Formula & Space group & System & observed & Functional & Result \\
\hline
Ca$_3$Mg$_3$Zn & P2$_1$/m & - & - & r²SCAN & energy above the hull (EAH) 97 meV per atom; cohesive energy 1.90 eV/atom; N(E$_F$) 0.56 per eV per atom; bare electronic specific heat coefficient γ 9.24 mJ/(mol K²); mass density 2.13 g/cm3 \\
strontia (SrO) & P6$_3$/mmc & initial space group P63/mmc & SrO (Fm-3m): linear thermal expansion coefficient 13.1 10⁻⁶/K, linear thermal expansion coefficient 13.9 10⁻⁶/K (293 to 1473 K), Grüneisen parameter 1.74, heat capacity 45.41 J/(mol K) (298.15 K); SrO (cubic, Fm-3m): linear thermal expansion coefficient 13.5 10⁻⁶/K (293 to 923 K) & r²SCAN & lowest optical-branch frequency at the BZ center (negative for an imaginary mode) 123.0 1/cm; mean coefficient of linear thermal expansion at T = 300 K 9.433 ppm/°C; in-plane (⊥ c) coefficient of linear thermal expansion at 300 K 7.711 ppm/°C; c-axis coefficient of thermal expansion (CTE) at 300 K 12.88 ppm/°C; thermodynamic Grüneisen parameter γ$_{th}$ at 300 K 1.186; C$_P$(T = 300 K) 44.62 J/(mol K) \\
CoPdSi & P4/nmm & (100) surface, 7.0 Å slab & - & PBEsol+DMFT & γ 8.688 mJ/(mol K²) \\
diruthenium phosphide (Ru$_2$P) & Pnma & - & density 9.855 g/cm³ (x-ray) & r²SCAN & energy above the hull (EAH) 21 meV per atom; cohesive energy 5.77 eV/atom; N(E$_F$) 0.67 per eV per atom; bare electronic specific heat coefficient γ 4.77 mJ/(mol K²); mass density 9.82 g/cm3 \\
VMnFe4Si2 & R-3m & - & - & r²SCAN & energy above the hull (EAH) 41 meV per atom; cohesive energy 4.76 eV/atom; N(E$_F$) 0.33 per eV per atom; bare electronic specific heat coefficient γ 6.24 mJ/(mol K²); mass density 7.40 g/cm3 \\
AgReBr6 & R-3 & - & - & r²SCAN+rVV10 & energy above the hull (EAH) 8 meV per atom; cohesive energy 2.88 eV/atom; N(E$_F$) 0.43 per eV per atom; bare electronic specific heat coefficient γ 8.08 mJ/(mol K²); mass density 6.01 g/cm3; ΔE$_f$ with SOC -0.367 eV/atom \\
Hf$_4$NiSi & P4/mcc & - & - & r²SCAN+DMFT at 600 K with a fixed double counting & smaller of the magnetic-ion shares of the valence and conduction band edge states in DMFT, taken as 0 when no gap exists or a wide band sets it 0.00 %; electronic heat capacity coefficient by DMFT 12.12 mJ/(mol K²) \\
perovskite AlCTi$_3$ & - & - & - & PBEsol+DMFT & γ 7.650 mJ/(mol K²) \\
Cu$_2$MgRh & P4/mmm & - & - & r²SCAN & energy above the hull (EAH) 46 meV per atom; cohesive energy 3.92 eV/atom; N(E$_F$) 0.53 per eV per atom; bare electronic specific heat coefficient γ 5.00 mJ/(mol K²); mass density 7.98 g/cm3 \\
AlNi$_5$ & Cmmm & - & - & r²SCAN & energy above the hull (EAH) 17 meV per atom; cohesive energy 4.74 eV/atom; N(E$_F$) 0.65 per eV per atom; bare electronic specific heat coefficient γ 9.24 mJ/(mol K²); mass density 8.20 g/cm3 \\
Ca3Ag3Sn & C2/m & - & - & r²SCAN & energy above the hull (EAH) 97 meV per atom; cohesive energy 2.95 eV/atom; N(E$_F$) 0.47 per eV per atom; bare electronic specific heat coefficient γ 7.84 mJ/(mol K²); mass density 5.03 g/cm3; ΔE$_f$ with SOC -0.366 eV/atom \\
LiOH·H$_2$O & C2/m & - & heat capacity 79.5 J/(mol K) for LiOH(H2O) (298 K) & r²SCAN+rVV10 & constant-volume heat capacity at 50 K 8.4 J/(mol K); constant-volume heat capacity at 100 K 25.8 J/(mol K); constant-volume heat capacity at 200 K 54.0 J/(mol K); constant-volume heat capacity at 298 K 73.2 J/(mol K); constant-volume heat capacity at 600 K 103.2 J/(mol K); constant-volume heat capacity at 1000 K 120.6 J/(mol K) \\
CuNi3O4 & Cmmm & - & - & harmonic phonons (r²SCAN+U, with PBEsol+U's Born charges) & upper limit over lower limit of the lowest-frequency gap in the r2SCAN+U phonon spectrum (set to 1 without a gap) 1; zero-point energy (r2SCAN+U) 58.7 meV per atom; r2SCAN+U vibrational entropy S$_{vib}$ at 298 K 156.8 J/(mol K); harmonic isochoric heat capacity at 298 K from r2SCAN with a Hubbard U correction 162.4 J/(mol K); harmonic C$_V$ per unit volume at 298 K from r2SCAN with a Hubbard U correction 3.63 MJ/(m³·K) \\
Fe$_8$ScTa$_3$ & R3m & - & - & r²SCAN & energy above the hull (EAH) 7 meV per atom; cohesive energy 5.54 eV/atom; N(E$_F$) 0.75 per eV per atom; bare electronic specific heat coefficient γ 21.1 mJ/(mol K²); mass density 10.49 g/cm3; ΔE$_f$ with SOC -0.105 eV/atom \\
AsFeNTh & P4/nmm & - & - & r²SCAN & constant-volume heat capacity at 50 K 25.2 J/(mol K); constant-volume heat capacity at 100 K 52.4 J/(mol K); constant-volume heat capacity at 200 K 77.2 J/(mol K); constant-volume heat capacity at 298 K 87.2 J/(mol K); constant-volume heat capacity at 600 K 96.0 J/(mol K); constant-volume heat capacity at 1000 K 98.4 J/(mol K) \\
Li3Bi & Immm & - & - & PET-OMAD-S (machine-learned potential) & mean coefficient of linear thermal expansion at T = 300 K 38.63 ppm/°C; thermodynamic Grüneisen parameter γ$_{th}$ at 300 K 1.591; C$_P$(T = 300 K) 94.40 J/(mol K); entropy at 298.15 K 123.56 J/(mol K) \\
As$_5$La$_8$Sn & I$\bar{4}$ & - & - & r²SCAN+rVV10 & energy above the hull (EAH) 36 meV per atom; cohesive energy 5.20 eV/atom; N(E$_F$) 0.82 per eV per atom; bare electronic specific heat coefficient γ 26.9 mJ/(mol K²); mass density 6.66 g/cm3; ΔE$_f$ with SOC -1.442 eV/atom \\
CrRhV$_2$ & P4/mmm & - & - & r²SCAN & energy above the hull (EAH) 51 meV per atom; cohesive energy 4.81 eV/atom; N(E$_F$) 0.66 per eV per atom; bare electronic specific heat coefficient γ 6.20 mJ/(mol K²); mass density 8.11 g/cm3 \\
Ca2GaAlO5 & Ima2 & - & - & r²SCAN & constant-volume heat capacity at 50 K 17.1 J/(mol K); constant-volume heat capacity at 100 K 61.2 J/(mol K); constant-volume heat capacity at 200 K 132.3 J/(mol K); constant-volume heat capacity at 298 K 169.2 J/(mol K); constant-volume heat capacity at 600 K 207.9 J/(mol K); constant-volume heat capacity at 1000 K 217.8 J/(mol K) \\
C$_{20}$H$_8$NiS$_{12}$ & P$\bar{1}$ & - & - & r²SCAN+rVV10 & energy above the hull (EAH) 231 meV per atom; cohesive energy 5.10 eV/atom; N(E$_F$) 0.08 per eV per atom; bare electronic specific heat coefficient γ 7.4 mJ/(mol K²); mass density 2.02 g/cm3 \\
CIn$_2$Rh$_6$ & P4/mmm & - & - & r²SCAN & energy above the hull (EAH) 64 meV per atom; cohesive energy 5.20 eV/atom; N(E$_F$) 0.90 per eV per atom; bare electronic specific heat coefficient γ 18.99 mJ/(mol K²); mass density 11.09 g/cm3 \\
L11 PdPt & - & - & - & PBEsol+DMFT & γ 7.978 mJ/(mol K²) \\
Ce$_3$Cm$_5$N$_8$ & R$\bar{3}$m & - & - & r²SCAN & energy above the hull (EAH) 0.0 meV per atom; cohesive energy 5.94 eV/atom; N(E$_F$) 0.43 per eV per atom; bare electronic specific heat coefficient γ 1.21 ×10⁻⁴ k_B/K per atom; mass density 11.39 g/cm3; M$_{tot}$ 0.00 μB per formula unit \\
BCNa & P6$_3$/mmc & - & - & r²SCAN, harmonic & upper edge divided by lower edge of the lowest-frequency gap in the r2SCAN phonon spectrum (set to 1 without a gap) 1; zero-point vibrational energy (ZPVE) from the r2SCAN meta-GGA 104.3 meV per atom; vibrational entropy S$_{vib}$ at 298 K (r2SCAN) 35.4 J/(mol K) \\